compound  symmetry  system  method  result
Cs₂PdPu₃O₁₂  C2/m  -  r²SCAN shifted to the HSE06 gap  theoretical E_onset − Eg 0.45 eV; direct absorption onset at α = 10 μm⁻¹ 1.43 eV; direct optical absorption coefficient α at λ = 589 nm 24 per μm; ideal solar cell efficiency for a 0.5 μm thick absorber with direct absorption only 19.5 %
CuAu-type copper indium disulfide  -  -  DFT (r2SCAN)  temperature coefficient of the valence band edge at room temperature (fixed lattice) -0.02 meV/K; zero-point renormalization of the valence band maximum at fixed lattice parameters 14 meV; VB edge energy shift ΔEv at room temperature excluding lattice expansion 6 meV
Na3PbIn3I8  R-3m  -  r²SCAN+rVV10  mean Bader basin volume V_Bader of Na 10.2 Å³; mean Bader basin volume V_Bader of Pb 27.1 Å³; mean Bader basin volume V_Bader of In 32.3 Å³; mean Bader basin volume V_Bader of I 52.8 Å³
TiMoSe₄  Cm  free-standing 2D crystal, 1 layer  DFT (LDA)  cleavage energy 0.3 J m-2